Computed values

compound, space group, functional, result
MgFe2O4, I41/amd, GGA-PBE, volume of the unit cell (28 atoms) 307.4 Å³
tetragonal B2 Cr5 Si1, "I4/mcm, #140", r²SCAN, volume of the unit cell 318.1 Å³; number of atoms in the cell 32
Y2BiO3Br3, P4/nmm, r2SCAN+rVV10, volume of the unit cell (18 atoms) 367.0 Å³
monoclinic La2 Mg1 Pt2, "C2/m, #12", HSE, volume of the unit cell 238.6 Å³; number of formula units Z 2
rhombohedral Mg4 O1 Se7, "R3, #146", r²SCAN, volume of the unit cell (hexagonal axes) 753.0 Å³; number of formula units Z 3; volume per atom 20.92 Å³
monoclinic C3 Ti5 Zr1, "C2/m, #12", r²SCAN, volume of the unit cell (Z = 4) 498.6 Å³
tetragonal Bi1 F1 Mg2 Se3, "P4/mmm, #123", r2SCAN+rVV10, volume of the unit cell 160.1 Å³; number of formula units Z 1
rhombohedral Ba2 H3 In3 Sn3 Sr1, "R3, #146", r²SCAN, "volume of the unit cell (hexagonal axes, Z = 3) 942.2 Å³"
orthorhombic C2 Pb1 Sn5, "Pmm2, #25", PET-OMat-S (machine-learned potential), volume of the unit cell (Z = 1) 209.1 Å³
rhombohedral Mo1 Ta4, "R-3m, #166", r2SCAN+rVV10, "volume of the unit cell (hexagonal axes, 15 atoms) 261.6 Å³"
tetragonal Ba1 Mg1 Sb1, "I4/mmm, #139", SCAN, volume of the unit cell 392.1 Å³; number of atoms in the cell 12
trigonal As1 Au3 I1 Rb1, "P3m1, #156", PET-OMat-S (machine-learned potential), volume of the unit cell (Z = 1) 211.5 Å³
orthorhombic Ga3 Y1 Zr1, "Cmcm, #63", r²SCAN, volume of the unit cell 402.4 Å³; number of formula units Z 4
hexagonal Fe6 Ge6 Hf1, "P6/mmm, #191", r²SCAN, volume of the unit cell 179.5 Å³; number of atoms in the cell 13
triclinic Hg1 O3 Re1, "P-1, #2", r2SCAN+rVV10, volume of the unit cell (40 atoms) 634.0 Å³
L12 Ni3Ge, Pm-3m, SevenNet-0 (machine-learned potential), volume of the unit cell 45.34 Å³; number of atoms in the cell 4; volume per atom 11.33 Å³
tetragonal Au3 Ba2 Ge4 Mg1, "P-4m2, #115", r²SCAN, volume of the unit cell 230.7 Å³; number of formula units Z 1; volume per atom 23.07 Å³
GePb5C2, P3m1, HSE, volume of the unit cell 206.1 Å³; number of formula units Z 1; volume per atom 25.76 Å³
trigonal As4 C1 Cr4 Mo1, "P3m1, #156", SCAN, volume of the unit cell 128.4 Å³; number of formula units Z 1
orthorhombic Al1 Nb2 O8 Sc1, "C222, #21", GGA-PBEsol, volume of the unit cell (24 atoms) 293.4 Å³
tetragonal zinc dihydride (ZnH2), "I-42d, #122", r²SCAN, volume of the unit cell (Z = 4) 143.8 Å³
tetragonal Ba2 In1 Li2, "P4/mbm, #127", r²SCAN, volume of the unit cell 339.6 Å³; number of formula units Z 2; volume per atom 33.96 Å³
tetragonal C4 Ta1 Ti4, "I4/m, #87", r²SCAN, volume of the unit cell (Z = 2) 205.9 Å³
orthorhombic B4 Ta1 Y1, "Pmmm, #47", PET-OMAD-S (machine-learned potential), volume of the unit cell (6 atoms) 61.06 Å³
orthorhombic B4 Ni1 Zr1, "Pbam, #55", r²SCAN, volume of the unit cell (24 atoms) 212.9 Å³
cubic terbium monophosphide (TbP), "Fm-3m, #225", r²SCAN, volume of the unit cell 185.0 Å³; number of formula units Z 4
rhombohedral As2 In5 P3, "R3m, #160", PET-MAD-S 1.6 (machine-learned potential), volume of the unit cell (hexagonal axes) 803.1 Å³; number of formula units Z 3
tetragonal Ba1 Ge1 N2, "P4/nmm, #129", HISS, volume of the unit cell 120.5 Å³; number of atoms in the cell 8
monoclinic Ni1 S3 Sn1 Ti1, "P21/m, #11", rVV10, volume of the unit cell (12 atoms) 231.3 Å³
hexagonal tungsten triselenide (WSe3), "P6/mmm, #191", GGA-PBE, volume of the unit cell (12 atoms) 395.7 Å³
tetragonal Bi1 Pd6 Te1, "P4/mmm, #123", r²SCAN, volume of the unit cell (Z = 1) 136.4 Å³; volume per atom 17.05 Å³
tetragonal Cd4 Se1 Te3, "P-4m2, #115", PET-MAD-S 1.6 (machine-learned potential), volume of the unit cell (8 atoms) 268.6 Å³; volume per atom 33.58 Å³